Computed values

Q: What does DFT (r2SCAN) give for pyrochlore Sc<sub>2</sub>Si<sub>2</sub>O<sub>7</sub> in No. 227?
A: The bulk modulus of elasticity is 267 GPa.